DFT results

Task: estimate the TPSS result for TiAl2 [I41/amd] (+2% biaxial strain in the (001) plane).
Answer: density of states within about 0.4 eV of the Fermi level 0.464 states/eV per atom

Task: estimate the WC result for Rh2AsBi [No. 14] (remark: doubtful: it includes the strain energy of another functional's geometry).
Answer: formation energy -0.34 eV per atom

Q: What does DFT (r2SCAN) give for the 193Ir nuclear gamma resonance (NGR) spectrum of IrNi2MgB [No. 123]?
A: The isomer shift against Ir metal (Ir) is -0.08 mm/s.

Q: What does DFT (r2SCAN) give for Al2Se2S [No. 44] (remark: signs depend on the cell's orientation)?
A: The second-harmonic coefficient (d32) is 10.1 pm/V, the second-harmonic coefficient (d31) is -8.39 pm/V and the second-harmonic coefficient (d33) is -3.19 pm/V.

Q: What does r2SCAN+rVV10 give for monolayer PtTeSe stacked on monolayer Bi2Te2Se?
A: The binding energy is 15.06 meV/Å², the spacing is 3.434 Å and the interface dipole is 0.153 eV.

Q: What does DFT (r2SCAN) give for Gd3Co3Ga [Cmcm]?
A: The elastic constant (C44) is 22.6 GPa, the elastic constant (C55) is 23.9 GPa and the elastic constant (C66) is 26.3 GPa.

Q: What does DFT (r2SCAN) give for ZnGeF6 [No. 163] (at 600 K)?
A: The lattice thermal conductivity is 2.6 W/(m K), the isotopically pure lattice thermal conductivity is 2.6 W/(m K), the lattice thermal conductivity in 100 nm grains is 2.2 W/(m K), the lattice thermal diffusivity is 0.75 mm²/s, the isochoric heat capacity is 3.40 MJ/(m³ K) and the heat capacity weighted anharmonic linewidth percent of frequency is 5.6.

Task: estimate the DFT (r2SCAN) result for GaScZn3O6 [No. 160].
Answer: elastic constant (C11) 258 GPa, elastic constant (C12) 141 GPa, elastic constant (C13) 117 GPa, elastic constant (C33) 275 GPa, elastic constant (C44) 49.0 GPa and elastic constant (C14) -4.1 GPa

Q: What does r2SCAN+rVV10 and r2SCAN give for AuYSe2 [No. 31]?
A: The largest shear thickness coupling k2 is 18.0 %, the largest clamped film e31f is 1.26 C/m² and the largest harvesting figure is 7.9 GPa.

Q: What does r2SCAN+rVV10 give for Ag(111) on LiTaO3(10−10) (lithium niobate structure) (remark: this method failed a lab check: a work of adhesion's change between two substrates)?
A: The work of separation is 0.62 J/m², the work of adhesion (at most twice the metal's surface energy) is 0.62 J/m² and the contact angle is 120 degrees.

Task: estimate the DFT (r2SCAN) result for the (10-11) surface of Ti2GaC MAX phase [P63/mmc] (ending in half a plane of C over Ga).
Answer: outer atoms move out from slab middle (C) -0.27 Å

Task: estimate the r2SCAN with HSE06 band edges result for a Ti5Si3/CdZnTe2 (001) Schottky junction (remark: this method failed a lab check: a barrier's change between two contacts on one III–V crystal; this method failed a lab check: a barrier's change between two nitrides or other such compounds on Si or Ge).
Answer: electron barrier 0.95 eV and hole barrier 0.52 eV

Q: What does r2SCAN+rVV10 give for CsZn2PuBr8 [R-3]?
A: The energy above hull is 36 meV/atom, the cohesive energy is 3.13 eV/atom, the density is 4.90 g/cm³ and the formation energy with spin-orbit coupling is -1.472 eV/atom.

Task: estimate the HSE12s result for AuRh2Zr [No. 123].
Answer: calculated band gap 0.00 eV

Task: estimate the DFT (r2SCAN) result for Pb2NbO8Se2Cl [No. 4].
Answer: powder d 0.99 pm/V, largest d with pump and harmonic polarised alike 1.58 pm/V and Miller ratio 0.029 pm/V

Task: estimate the DFT (r2SCAN) result for SnZnLa [No. 187].
Answer: states at the Fermi level per eV per atom of its element (La 5d) 1.36, states at the Fermi level per eV per atom of its element (La 4f) 0.078, states at the Fermi level per eV per atom of its element (Zn 3d) 0.011, states at the Fermi level per eV per atom of its element (Sn 5s) 0.009 and states at the Fermi level per eV per atom of its element (Sn 5p) 0.16